With r2SCAN, we obtain for RaCd2As2 (I4/mmm) an average volume per atom of 27.6 A^3/atom. With r2SCAN, we obtain for Cd₂Gd (P6/mmm, no. 191) an average volume per atom of 24.6 A^3/atom. Calculations on Be₃P₄O₁₃ (P1, no. 1) with DD-r2SCANH yield a calculated Eg of 10.74 eV. Calculations on Al₂Cu₄Pd (R3̄m, no. 166) with r2SCAN yield an average volume per atom of 12.7 A^3/atom.